According to the study of a defect (r²SCAN, against HSE06's band edges), an interstitial Cl atom in tetragonal Ga4GeSb2Se (I-42m) has a defect formation energy at mid-gap under the most favorable growth conditions of 2.70 eV and an energy to form the interstitial from its elemental reservoir at a mid-gap Fermi level of 0.89 eV. At the the study of a defect (r²SCAN, against HSE06's band edges) level, Sn on P's site in LaP7 (P21/c) shows a defect formation energy at mid-gap under the most favorable growth conditions of 0.96 eV. According to the study of a defect (r²SCAN, against HSE06's band edges), an interstitial Au atom in orthorhombic CaTiO3 (Pnma) has a defect formation energy at mid-gap under the most favorable growth conditions of 4.82 eV. According to the study of a defect (r²SCAN, against HSE06's band edges, with one trapped carrier's self-interaction removed), Ti-site Zr in pseudobrookite-type Al2TiO5 has a defect formation energy at mid-gap under the most favorable growth conditions of 0.82 eV and a ΔHf of the defect at EF = E_VBM + Eg/2 on its energetically preferred site, in its most favorable growth limit of 0.82 eV. According to the study of a defect (r²SCAN+rVV10, against HSE06's band edges), an interstitial Cl atom in monoclinic Pb2Ti3O8 (C2/m) has a defect formation energy at mid-gap under the most favorable growth conditions of 1.84 eV. According to the study of a defect (r²SCAN+rVV10, against HSE06's band edges), Te-site Se in trigonal ordered Cd0.2Zn0.8Te (P3m1) has a defect formation energy at mid-gap under the most favorable growth conditions of 0.07 eV. According to the study of a defect (r²SCAN, against HSE06's band edges), interstitial Cl in Ba7SrTi8O24 (I4mm) has a defect formation energy at mid-gap under the most favorable growth conditions of 6.26 eV. According to the study of a defect (r²SCAN, against HSE06's band edges), an interstitial Ag atom in β-HfB2O5 has a defect formation energy at mid-gap under the most favorable growth conditions of 3.68 eV and a silver interstitial defect formation energy relative to the pure element, with the Fermi level at midgap of 3.68 eV.